crystal; space group; system; theory; remark; result; expt.
HfZrO4; P21; S on O's site, site 2a at 0.43 0.14 0.37; r2SCAN with HSE06 band edges; further charges may be stable; "(4+/2+) defect level above the top of the valence band 1.33 eV; (4+/2+) defect level below the bottom of the conduction band 4.38 eV; (2+/0) defect level above the top of the valence band 1.83 eV; (2+/0) defect level below the bottom of the conduction band 3.87 eV"; -
AgMgCsS2; Cmme; -; r2SCAN; -; "softest optical mode frequency at q = 0 (negative if unstable) 32.19 cm⁻¹; mean electronic dielectric constant ε_∞ 4.109; orientationally averaged refractive index in the long-wavelength limit 2.027"; -
Ru2AlGe; P4/mmm; -; r2SCAN; -; "nearest-neighbour Ru–Al distance 2.58 angstrom; nearest-neighbour Ru–Ge distance 2.58 angstrom"; -
Ta2NiF12; P-1; sheet, 2 layers; r2SCAN+rVV10; -; "average nearest-neighbor distance 1.907 angstrom; thickness between the outermost atoms 15.67 angstrom; average interlayer distance d 8.279 angstrom"; -
Zn2AuPtLa; P4/nmm; -; PET-MAD-S 1.6 (machine-learned potential); "doubtful: it relaxed to a cell whose proportions differ from the given one's by over 8%; without LO-TO splitting"; maximum zone-center phonon frequency (no LO-TO splitting) 215 cm⁻¹; -
InAuSrBa; Amm2; -; r2SCAN; -; "Im ε_inter at ħω = 0.5 eV 48; Im ε_inter at ħω = 0.75 eV 33; Im ε_inter at ħω = 1 eV 22; Im ε_inter at ħω = 1.25 eV 15; Im ε_inter at ħω = 1.5 eV 16; Im ε_inter at ħω = 2 eV 7.9"; -
galena (PbS); Fm-3m; -; HSEsol; of the electrons alone, at long wavelengths; "refractive index (RI) 3.83; birefringence δ 0.000"; refractive index = 4.01 (at 10000 nm)
Ir4ZrHf3As4; P-43m; -; r2SCAN; -; "density ρ 12.38 g/cm3; average nearest-neighbor distance 2.640 angstrom; a 6.104 angstrom; average nearest-neighbor distance around Zr (CN = 4) 2.653 angstrom; average nearest-neighbor distance around Hf (CN = 4) 2.640 angstrom"; -
RuMo4V5; P4/mmm; -; r2SCAN; metallic, and in good metals electrons carry most of the heat; "bulk-to-shear modulus ratio 3.05; longitudinal elastic wave velocity (v_l) 6.37 km s⁻¹; v_t 3.04 km s⁻¹; average speed of sound 3.42 km s⁻¹; θ_Debye 421 K; glass limit of κ_lat 1.2 W/mK"; -
GdCr3B4O12; R32; -; r2SCAN+U; -; "square root of the c-axis mean-square displacement (MSD) of Gd at 298 K 0.075 angstrom; rms thermal displacement of Gd atoms normal to the c axis at 298 K 0.076 angstrom; square root of the c-axis mean-square displacement (MSD) of Cr at 298 K 0.063 angstrom; rms thermal displacement of Cr atoms normal to the c axis at 298 K 0.055 angstrom; square root of the c-axis mean-square displacement (MSD) of B at 298 K 0.076 angstrom; rms thermal displacement of B atoms normal to the c axis at 298 K 0.063 angstrom"; -
Sr2RaTe3; P-3m1; -; r2SCAN+rVV10; -; CBM effective mass 0.38 mₑ; -
CuCa2LiO4; P4/mmm; -; PBEsol; -; formation energy -2.11 eV/atom; -